Calculated properties

| Crystal | Symmetry | Method | Result |
|---|---|---|---|
| hexagonal tungsten mononitride (WN) | P6_3mc | HSE06 | conventional cell volume 159.9 Å³; number of formula units Z 8 |
| rhombohedral Ca2Rh3In intermetallic | R-3m | r2SCAN+D3(BJ) | conventional cell volume (hexagonal axes) 338.3 Å³; number of formula units Z 3 |